Simulation summary

DFT-HSE06 run on AgAl7Ca2 (space group #99), silver-site magnesium, 1 out of 4 (remark: doubtful) finished: substitution energy = 0.94 eV
DFT-HSE06 run on Hf0.5Zr0.5O2 (space group Pbca), random alloy finished: gaps to the conduction edge at other points (near k = (0.37, 0, 0)) = 5.61 eV
DFT-r2SCAN run on Ag2Ba8Ge (space group #8) finished: resistivity times mean free path along worst axis = 113 ×10⁻¹⁶ Ω m², spin polarisation of current = -1 %
r2SCAN+rVV10 run on C6H4ClCu2N5 (space group Cc) finished: electron density of states mass = 5.3 m_e, effective density of conduction states at 300 K = 3e+20 per cm³, distance to the next conduction band = 0.01 eV, hole mass = 15 m_e, hole density of states mass = 14 m_e, effective density of valence states at 300 K = 1.4e+21 per cm³
DFT-r2SCAN run on Cu2EuGa3 (space group #191) finished: interband ε2 (3 eV) = 11, interband ε2 (5 eV) = 8.4
r2SCAN with HSE06 band edges run on Er3Si5/Ge(110) (remark: 4f levels left out) finished: electron barrier = 0.59 eV, hole barrier = 0.06 eV
DFT-r2SCAN run on ordered Sn0.1Ge0.2Si0.7 (space group #160) finished: lowest optical phonon at the zone centre (negative if imaginary) = 55.30 cm⁻¹, mean lattice thermal conductivity at 300 K = 40.20 W/(m K), lattice thermal conductivity across the c axis at 300 K = 50.04 W/(m K), lattice thermal conductivity along the c axis at 300 K = 20.51 W/(m K), mean lattice thermal conductivity at 300 K with a single isotope of each element = 45.72 W/(m K)
DFT-r2SCAN run on BaO4Sc2 (space group #15) finished: mean Bader basin volume (Ba) = 22.9 Å³, mean Bader basin volume (Sc) = 8.6 Å³, mean Bader basin volume (O) = 14.4 Å³
r2SCAN+rVV10 run on CuSc5Te8 (space group #216), calculated at 300 K finished: cubic forces at classical thermal displacements percent of harmonic = 22, four phonon percent of heat carrying phonons scattering = 11, tunnelling percent of conductivity = 5
r2SCAN with HSE06 band edges run on scheelite-type F4SrZn, fluorine-site oxygen finished: emission width at 300 K (electron capture at charge 0) = 0.85 eV
r2SCAN+rVV10 run on Ce2MnS6Tl3 (space group #12) finished: mean Bader charge (Tl) = 0.59 e, mean Bader charge (Ce) = 1.93 e, mean Bader charge (Mn) = 1.29 e, mean Bader charge (S) = -1.15 e
r2SCAN with HSE06 band edges run on OSZn2 (space group #122), interstitial sulfur, Δμ at the growth limit of lowest defect ΔHf finished: formation energy with Fermi level in mid gap = 2.79 eV
DFT-HSE06 run on AlGa5N3Sb3 (space group #8), (010) facet, d_slab = 16.7 Å finished: surface ionization energy = 4.98 eV
DFT-r2SCAN run on La2NHTe (space group I-4m2) finished: highest phonon frequency = 1037 cm-1, highest longitudinal phonon frequency at gamma = 1029 cm-1, mean phonon frequency = 333 cm-1, Debye temperature of the mean phonon frequency = 640 K, widest phonon gap = 331 cm-1, zero point energy = 62.0 meV/atom
r2SCAN+rVV10 with HSE06 band edges run on B6O(10-11) with a KF(100) overlayer, fit 2 finished: valence offset (film less substrate) = -4.53 eV, conduction offset (film less substrate) = 1.07 eV
r2SCAN shifted to the HSE06 gap + SOC run on HgCd4F10 (space group R-3m) finished: onset of direct absorption at 1 per μm = 4.85 eV, computed onset above band gap = 1.11 eV, onset of direct absorption at 10 per μm = 5.66 eV, direct absorption at 589 nm = 0.00 per μm, efficiency of an ideal solar cell 0.5 μm thick by direct absorption = 0.0 %
r2SCAN with HSE06 band edges run on ordered ZnSe0.5S0.5 (space group #160) finished: p type limit above valence band = -0.48 eV, n type limit below conduction band = -0.05 eV
DFT-r2SCAN run on PmCuOS (space group P4/nmm) (remark: 4f levels left out) finished: energy above hull = 11 meV/atom, density = 6.64 g/cm³
vdW-DF-cx run on NbPdTe5 (space group #63) finished: net magnetic moment = 0.00 μB per atom
DFT-r2SCAN run on rock-salt manganese mononitride (space group #225), calculated at 300 K finished: frequency below which heat is carried (50%) = 136 cm-1, frequency below which heat is carried (90%) = 297 cm-1
DFT-PBEsol run on ScIrGa2 (space group Cmcm), +3% uniaxial strain along [010] (remark: without LO-TO splitting) finished: highest zone-center phonon frequency = 243 cm⁻¹
r2SCAN+rVV10 run on Tl2CuSnS4 (space group I-4) finished: energy above hull = 55 meV/atom, cohesive energy = 3.49 eV/atom, density = 6.07 g/cm³, formation energy with spin-orbit coupling = -0.370 eV/atom
DFT-r2SCAN run on LaCo2Ge (space group P63/mmc) finished: permittivity at 633 nm (ε1) = -4.2, permittivity at 633 nm (ε2) = 17
r2SCAN+rVV10 run on CsFHgI2 (space group #11) finished: energy above hull = 19 meV/atom, cohesive energy = 2.44 eV/atom, density = 5.66 g/cm³, formation energy with spin-orbit coupling = -1.366 eV/atom